| Compound | Symmetry | Case | Functional | Result |
|---|---|---|---|---|
| La8Si5As | I-4, No. 82 | Xe_i^{×} center, 28-site supercell | DFT-PBEsol | density of states within about 0.4 eV of the Fermi level 0.720 states/eV per atom |
| Sr2TaNb4CO8 | Fmm2, No. 42 | pair arrangement: intermediate | DFT-r2SCAN | density of states within about 0.4 eV of the Fermi level 0.175 states/eV per atom |
| TaWS4 | R3m, No. 160 | 1/1 SL | rVV10 | density of states within about 0.4 eV of the Fermi level 0.356 states/eV per atom |
| Sr2NiSi3 | P-62m, No. 189 | at the lattice parameters of Ba2NiSi3 | DFT-r2SCAN | density of states within about 0.4 eV of the Fermi level 0.321 states/eV per atom |
| Hf3Se | I-4, No. 82 | - | DFT-HSE06 | density of states within about 0.4 eV of the Fermi level 0.477 states/eV per atom |
| ordered CuAsSe0.5S0.5 | Pc, No. 7 | at the lattice parameters of Au2As2SeS | r2SCAN+D3(BJ) | density of states within about 0.4 eV of the Fermi level 0.215 states/eV per atom |
| Ti3Co2Pd2As4 | Pm | Au substituting for Pd (10-fold site), 1 in 6 | MS1 | density of states within about 0.4 eV of the Fermi level 0.577 states/eV per atom |
| Cr2NiAu | P4/mmm, No. 123 | +2.4% uniaxial deformation along [110] | DFT-PBEsol | density of states within about 0.4 eV of the Fermi level 1.083 states/eV per atom; largest spin moment on one atom 2.166 μB; energy relative to the unstrained cell 6.114 meV/atom; uniaxial stress, positive in tension 6.261 GPa |